Computed values

| compound | space group | theory | unit cell volume (Z = 1) [Å³] | volume per atom [Å³] |
|---|---|---|---|---|
| Mg3Rh2 | #164 | r²SCAN | 88.68 | 17.74 |